Computed values

| crystal | symmetry | theory | calculated bandgap of the photodiode absorber [eV] |
|---|---|---|---|
| Al14Mg3O24 | Cm, #8 | HSE06, without spin-orbit coupling | 6.44 |
| alpha-quartz-type GaAsO4 | - | HSE06, with r2SCAN's spin-orbit correction | 5.41 |